Simulation summary

tetragonal Hf2MnAu [P4/mmm, no. 123] by PET-OMat-S (machine-learned potential) → unit cell volume 70.76 Å³, number of formula units Z 1
tetragonal Rb2ZnCrF6 [P4/mmm, no. 123] by PBEsol → volume of the conventional unit cell 141.7 Å³, number of atoms in the cell 10, volume per atom 14.17 Å³
tetragonal ZrWO5 [I4mm, no. 107] by optB88-vdW → volume of the unit cell (Z = 2) 277.9 Å³
tetragonal Ag2CuAl [P4mm, no. 99] by BLYP → conventional cell volume (Z = 1) 66.92 Å³